Computed values

1. YBi15O24 in Pm, #6: r2SCAN electrons per atom (filled shells, Y 4d) 1.2, band centre from the valence band top (filled shells, Y 4d) -2.62 eV, electrons per atom (filled shells, Bi 6s) 1.7, band centre from the valence band top (filled shells, Bi 6s) -8.15 eV, electrons per atom (filled shells, Bi 6p) 1.5, band centre from the valence band top (filled shells, Bi 6p) -3.33 eV